Calculations on ordered Si<sub>0.5</sub>Ge<sub>0.5</sub>O<sub>2</sub> [#20] with PBEsol yield a unit cell volume of 347.2 Å³ and a number of atoms in the cell of 24.